DFT results

PBEsol predicts that AgCCsSi in Ama2 (remark: doubtful: the cell and its end members may not have kept one structure) has a mixing energy relative to CsAgC2 and CsAgSi2 in the P42/mmc structure of 246.7 meV atom⁻¹.